At the r²SCAN+rVV10 level, Sr6PdPt (Amm2) shows a resistivity times mean free path along worst axis of 81.2 ×10⁻¹⁶ Ω m².
According to r2SCAN meta-GGA, BiTeF (P6_3mc, No. 186) (biaxially strained by -1% in the (0001) plane) has a volume of 27.7 Å³ per atom.
According to HSE06 hybrid DFT, an oxygen vacancy defect next to a substitutional phosphorus impurity at the silicon site in α-quartz silica has a net spin moment (charge +1) of 0 μB and a net spin moment (charge 0) of 1 μB.
At the r2SCAN meta-GGA level, yttrium ruthenium indium boride (Y2Ru5InB2) (P4/mbm, No. 127) shows a permittivity at 633 nm (ε1) of -2.1 and a permittivity at 633 nm (ε2) of 13.
According to r2SCAN meta-GGA, Cs2AgH3 (C2/c) has an elastic constant (C46) of -0.5 GPa.
According to r2SCAN meta-GGA, LaY5S6 (C2/m) has an absorption of a small sphere in water (400 to 700 nm) of 65 μm²/μm³ and an absorption of a small sphere in water (700 to 1350 nm) of 2.9 μm²/μm³.
According to r2SCAN meta-GGA, the Y-Ni-Zn compound YNi3Zn9 (C2/m, No. 12) has a field gradient Vzz (Y) of 5.16 ×10²¹ V/m² and a field gradient's asymmetry (Y) of 0.49.
According to r2SCAN meta-GGA, C54-titanium disilicide (biaxially strained by -3.6% in the (001) plane) has a lowest optical phonon at the zone centre (negative if imaginary) of 203.8 cm⁻¹.
According to r²SCAN+U+rVV10, Cs3Cu2MnBr8 (P-3m1) has a nearest neighbours (Cu–Br) of 2.30 Å, a nearest neighbours (Mn–Br) of 2.66 Å and a nearest neighbours (Cs–Br) of 3.42 Å.
According to DFT (PBEsol), indium gallium oxide (In2Ga4O9) (P-3c1, No. 165) has a shear modulus of 78 GPa and a Young's modulus of 208 GPa.
According to r²SCAN+rVV10, CsSb2S4 (P-1, No. 2) has an energy above hull of 0.0 meV/atom, a cohesive energy of 3.32 eV/atom, a density of 4.25 g/cm³ and a formation energy with spin-orbit coupling of -0.646 eV/atom.
At the r²SCAN with spin–orbit coupling level, holes in Zn2GaPN4 (I-4) shows a Seebeck coefficient at 300 K (doping 1e+18 per cm³) of 626 μV/K, a Seebeck coefficient at 300 K (doping 1e+19 per cm³) of 429 μV/K, a Seebeck coefficient at 300 K (doping 1e+20 per cm³) of 238 μV/K and a Seebeck coefficient at 300 K (doping 1e+21 per cm³) of 91 μV/K.
According to DFT (PBEsol), magnesium zinc tin selenide (MgZn2Sn2Se5) (R3m, No. 160) has a density of states within about 0.2 eV of the Fermi level of 0.108 states/eV per atom.
At the HSE06 hybrid DFT level, barium tin oxide (Ba2Sn3O8) (C2/m, No. 12) (biaxially strained by -0.75% in the (001) plane) shows a lowest optical phonon at the zone centre (negative if imaginary) of 95.93 cm⁻¹.
According to HSE06 hybrid DFT, a substitutional gallium impurity at the silicon site (site 2 of 5) in ordered Ge0.125Si0.875 (Pmm2, No. 25) (1 out of 28) has a theoretical widest gap near the Fermi level of 0.625 eV and a theoretical gap between filled and empty levels of 0.000 eV.
At the r²SCAN+rVV10 level, TeSe2 (C2, No. 5) shows a hole mass (at 9° from the normal to the ab plane) of 0.20 m_e, a hole mass (along b) of 0.40 m_e and a hole mass (at 9° from a) of 0.46 m_e.
According to r2SCAN meta-GGA, bismuth tungsten oxide (Bi12WO20) (I23, No. 197) has a bulk modulus of 45 GPa.
According to r²SCAN+U, Sr2Ni(SeO3)2Cl2 (P21/c) has a rms displacement at 298 K (Sr, a) of 0.113 Å, a rms displacement at 298 K (Sr, b) of 0.098 Å, a rms displacement at 298 K (Sr, c) of 0.104 Å, a rms displacement at 298 K (Ni, a) of 0.076 Å, a rms displacement at 298 K (Ni, b) of 0.097 Å and a rms displacement at 298 K (Ni, c) of 0.090 Å.
At the PET-OMat-S (machine-learned potential) level, RuWSiGe3 (Amm2, No. 38) shows a lowest optical phonon at the zone centre (negative if imaginary) of -71.99 cm⁻¹.
According to r2SCAN meta-GGA, Sc3ZrN (Pm-3m) has a net moment of 0.00 μB per atom.
At the r2SCAN meta-GGA level, barium ruthenium germanide (BaRu4Ge4) (I4/m, No. 87) shows a states at the Fermi level per eV per atom of its element (Ba 5d) of 0.12, a states at the Fermi level per eV per atom of its element (Ru 4d) of 0.40, a states at the Fermi level per eV per atom of its element (Ge 4s) of 0.024 and a states at the Fermi level per eV per atom of its element (Ge 4p) of 0.20.
According to r2SCAN meta-GGA, MnCo2PtN (P4/mmm) has a quadrupole coupling size (Co) of 17.7 MHz, a highest NQR line (Co) of 3.61 MHz and a field gradient Vzz (N) of 0.00 ×10²¹ V/m².
At the HSE06 hybrid DFT level, Mg2ScTaO6 (R3) shows an electronic permittivity of 3.78, a refractive index of 1.94, a birefringence of 0.028, a reflectance below the gap of 0.103 and an electronic polarisability of 12.6 Å³ per formula unit.
At the r2SCAN meta-GGA level, VCu3Te2Se2 (Cmm2, No. 35) (evaluated at temperature T = 600 K) shows a lattice thermal conductivity of 2.8 W/(m K), an isotopically pure lattice thermal conductivity of 2.8 W/(m K), a lattice thermal conductivity in 100 nm grains of 1.8 W/(m K), a lattice thermal diffusivity of 1.6 mm²/s, an isochoric heat capacity of 1.72 MJ/(m³ K) and a heat capacity weighted anharmonic linewidth percent of frequency of 3.2.